DFT results

Calculations on VFeSb in #194 with PBEsol+DMFT yield a Sommerfeld parameter γ of 22.404 mJ/(mol K²). Calculations on SrPdCuGa₂ in #129 with r2SCAN meta-GGA yield a convex hull distance ΔE_hull of 35 meV per atom, an atomisation energy per atom of 3.62 eV atom⁻¹, a D(EF) of 0.50 per eV per atom, a γ_band of 5.85 mJ/(mol K²) and a crystal density of 6.89 g/cm³.